Computed values

Task: estimate the DFT-r2SCAN result for orthorhombic Y3Co (space group Pnma, #62) (remark: With all its spins parallel, the crystal lies 19 meV per spin above this order in r2SCAN, which is far less than in the model. So its spins don't follow the model, and none of these values can be relied on).
Answer: mean spins within spheres (Co) 0.99 μB